r2SCAN + spin-orbit coupling run on rhombohedral CaBi2PdO6 [R3, rhombohedral], free holes (remark: The undoped crystal's own electrons and holes change the coefficient by 10 μV/K or more up to 10¹⁸ per cm³ at 900 K, and the second set's often at heavier doping and lower temperature too. Those values hang on the gap, and on giving electrons and holes the same relaxation time. r2SCAN usually makes a gap too narrow. HSE06 gives these bands a gap of 2.23 eV) finished: peak τ-scaled power factor σS²/τ at 300 K under the constraint abs(S) ≥ 100 μV K⁻¹ = 6.9 ×10¹⁰ W/(m K² s)